First-principles data

Task: estimate the r2SCAN meta-GGA result for Re dissolved in Co at 450 K.
Answer: grain-boundary segregation free energy ΔG_seg -0.315 eV, solute segregation energy at the strongest trapping site -0.618 eV and change in crystal volume due to one solute atom 4.129 Å3